| crystal | symmetry | case | theory | remark | result |
|---|---|---|---|---|---|
| La5SbS4 | I4/mmm | - | r²SCAN+rVV10 | - | field gradient Vzz (Sb) 4.45 ×10²¹ V/m²; field gradient's asymmetry (Sb) 0.00; quadrupole coupling size (Sb) 58.5 MHz; highest NQR line (Sb) 17.5 MHz |
| MgGdCu2 | Fm-3m | - | DFT-r2SCAN | without LO-TO splitting | top optical phonon 224 cm-1 |
| cubic perovskite SrPdH3 | - | - | DFT-r2SCAN | - | mean Bader charge (Sr) 1.47 e; mean Bader charge (Pd) -0.32 e; mean Bader charge (H) -0.38 e |
| LiAcAgGe2 | I-4m2 | - | DFT-r2SCAN | - | unscreened plasma energy of free electrons 4.01 eV; least unscreened plasma energy over polarisations 3.79 eV; lowest plasmon 13.33 eV; sunlight absorbed by an opaque piece 51 %; daylight through a 10 nm film 36 %; width of hyperbolic range 0.00 eV |
| RuZn13 | C2/m | - | DFT-r2SCAN | - | interband ε2 (3 eV) 23; interband ε2 (5 eV) 5.5 |
| MgZn2O3 | P-4m2 | - | r²SCAN+D3(BJ) | - | energy of formation -2.04 eV/atom |
| AcNiGa2 | Cmmm | - | DFT-r2SCAN | - | wavelength (dip in reflectance) 460 nm; reflectance (dip in reflectance) 42 % |
| Zr4C3P | R-3m | (11-20) surface, 6.7 Å film | DFT-PBEsol | - | work function 3.47 eV |
| ScIr5Ga4 | P4/mmm | - | DFT-r2SCAN | - | energy of formation -0.59 eV/atom |
| C13H24ClNO | P-1 | - | r²SCAN+rVV10 | - | calculated least direct gap 4.21 eV |
| Sc3Fe7Ga2 | R-3m | - | DFT-r2SCAN | metallic, and in good metals electrons carry most of the heat | bulk over shear modulus 1.48; longitudinal sound speed 5.84 km/s; transverse sound speed 3.48 km/s; mean sound speed 3.86 km/s; Debye temperature 469 K; minimum lattice thermal conductivity 1.2 W/(m K) |
| La5PtSb2 | Pbam | - | r²SCAN+rVV10 | - | interband ε2 (3 eV) 9.2; interband ε2 (5 eV) 8.7 |
| MoMnPd4 | P4/mmm | - | r²SCAN with spin–orbit coupling | - | magnetic anisotropy constant -0.32 MJ/m³; magnetic anisotropy energy -0.18 meV per magnetic atom |
| bismuth orthoniobate (BiNbO4) | Cc | - | r²SCANh | - | net moment 0.00 μB/atom |
| lanthanum fluoroselenide (LaSeF) | P-6m2 | - | DFT-r2SCAN | - | rms displacement at 298 K (La, c) 0.085 Å; rms displacement at 298 K (La, perpendicular to c) 0.075 Å; rms displacement at 298 K (Se, c) 0.083 Å; rms displacement at 298 K (Se, perpendicular to c) 0.090 Å; rms displacement at 298 K (F, c) 0.116 Å; rms displacement at 298 K (F, perpendicular to c) 0.088 Å |
| Rh2P/AlGaN2(0001) interface | - | - | r²SCAN with HSE06 band edges | this method failed its lab check | electron barrier 1.85 eV; hole barrier 2.33 eV |
| Im-3m Mo(100) on C2/c LuNbO4(110) | - | - | r²SCAN+rVV10 | this method failed a lab check: work of separation | work of separation 1.64 J/m² |
| Li4MgTeO6 | C2 | - | DFT-r2SCAN | - | mean electron mass 0.68 m_e |
| Yb2BeSi2O7 | P-421m | - | DFT-r2SCAN | - | energy above hull 16 meV/atom; cohesive energy 6.25 eV/atom; density 6.27 g/cm³; formation energy with spin-orbit coupling -3.143 eV/atom |
| Sn4SiS6 | Cc | - | r²SCAN+rVV10 | - | hole mass (at 2° from a) 0.88 m_e; hole mass (along b) 4.2 m_e; hole mass (at 2° from the normal to the ab plane) 5.0 m_e |
| C7H5NSSe | P21/c | - | r²SCAN+rVV10 | - | energy above hull 203 meV/atom; cohesive energy 5.04 eV/atom; density 1.99 g/cm³ |
| La3PdSb2 | Pnma | - | DFT-r2SCAN | the magnetic order is undecided | net moment 0.26 μB/atom |
| C3S8 | P-1 | - | r²SCAN with spin–orbit coupling | - | r2SCAN gap with the coupling 1.54 eV |
| RbNaZnS2 | C2/c | +1.8% shear deformation between [010] and [100] | r²SCAN+D3(BJ) | - | calculated smallest direct gap 3.010 eV |